DFT results

Crystal, Space group, Theory, Result
AlHO2, Cmc2_1, PBE+D3(BJ), volume of the unit cell 127.3 Å³; number of formula units Z 4; volume per atom 7.956 Å³
W2S3Se, Pmn21, PET-OMat-S+D3(BJ) (machine-learned potential), cell volume V 218.4 Å³; number of atoms in the cell 12; volume per atom 18.20 Å³
Au2BaIn, R-3m, HSE06, unit cell volume (hexagonal axes) 338.8 Å³; number of formula units Z 3
t-LaNbO4, -, vdW-DF, cell volume V 361.3 Å³; number of formula units Z 4; volume per atom 15.05 Å³
Al2Ge2Sr3, Immm, r2SCAN, volume of the conventional unit cell (Z = 2) 396.6 Å³
RhSc2Y, Immm, r2SCAN, unit cell volume (Z = 2) 180.0 Å³
CsN36Si18TaTiW7, P-6m2, r2SCAN, unit cell volume (64 atoms) 854.4 Å³
Cl2Cu2GeP2, Fmm2, PBE, volume of the unit cell (Z = 4) 593.3 Å³
In3AlSb3As, Pm, PET-OMAD-S (machine-learned potential), cell volume 252.0 Å³; number of formula units Z 1; volume per atom 31.50 Å³
B2Ga5GdGe6H8Na8O24, P-4, PBE0, cell volume V (Z = 1) 784.1 Å³
YRuIrSi2, I-4m2, PBEsol, volume of the unit cell (Z = 2) 161.9 Å³
Br6CsNpRb, P-31c, r2SCAN+rVV10, cell volume 743.8 Å³; number of formula units Z 2